* Sr₂Ag₁₂Al₅ (R3̄m): phonons alone in r²SCAN, at 300 K mean free path of electrons at 300 K 13.4 nm, phonon-limited resistivity at 300 K in r2SCAN, with any correction for spin-orbit coupling 17.41 μΩ cm
* Tm₂Zn₁₇ (R3̄m): phonons alone in PBEsol, at 300 K mean free path of electrons at 300 K 11.2 nm